{"compound": "ZnPdF6", "space_group": "R-3", "method": "r2SCAN+rVV10", "conventional cell volume (hexagonal axes) [Å³]": 280.3, "number of atoms in the cell": 24}
{"compound": "HfZrCr₃Mo intermetallic", "space_group": "R3m", "method": "r2SCAN meta-GGA", "unit-cell volume (hexagonal axes) [Å³]": 281.5, "number of formula units Z": 3}
{"compound": "IrIn intermetallic", "space_group": "C2/m", "method": "r2SCAN meta-GGA", "unit cell volume (Z = 10) [Å³]": 364.2}
{"compound": "ScZrAl2", "space_group": "Cmmm", "method": "r2SCAN meta-GGA", "unit cell volume (Z = 2) [Å³]": 154.2, "volume per atom [Å³]": 19.27}
{"compound": "MoIrCo5Al", "space_group": "Amm2", "method": "DFT (PBEsol)", "volume of the conventional unit cell [Å³]": 184.0, "number of atoms in the cell": 16}
{"compound": "InB₃N₄", "space_group": "P4̄3m", "method": "r2SCAN meta-GGA", "unit-cell volume (8 atoms) [Å³]": 64.57}
{"compound": "cerium molybdenum fluoride (CeMoF₆)", "space_group": "P312", "method": "r2SCAN+U", "conventional cell volume (8 atoms) [Å³]": 132.6}
{"compound": "magnesium tin telluride (Mg₃SnTe₄)", "space_group": "I4̄2m", "method": "DFT-LDA", "conventional cell volume (16 atoms) [Å³]": 569.8, "volume per atom [Å³]": 35.61}